Calculated properties

Within r²SCAN, Ti4AlCN2 (P63/mmc) is found to have a phonon cutoff energy of 87 meV.